Computed values

r2SCAN predicts that Co1 Fe1 Pt1 V1 (space group Pmmm) (remark: doubtful) has a bulk modulus of 185 GPa. HSE06 gives Ag2 Al5 Ti1 (space group I4/mmm) a bulk modulus of 99 GPa. HSE06 predicts that Nb2 Pb1 Ti1 (space group P4$_{2}$/mmc) (remark: doubtful: the cell is unstable against strain in DFT) has a bulk modulus of 150 GPa. r2SCAN predicts that NbFeRhPt (space group Pmmm) has a bulk modulus of 232 GPa. PET-OMat-S (machine-learned potential) predicts that ordered Mg$_{0.5}$Hg$_{0.5}$Te (space group Pmn2$_{1}$) has a bulk modulus of 33 GPa. PBEsol predicts that Cu1 Ge1 Mg1 Pd1 (space group F$\bar{4}$3m) has a bulk modulus of 113 GPa. r2SCAN predicts that alpha-samarium metaborate has a bulk modulus of 137 GPa. PBEsol predicts that B3 Mo1 (space group C2/m) has a bulk modulus of 282 GPa.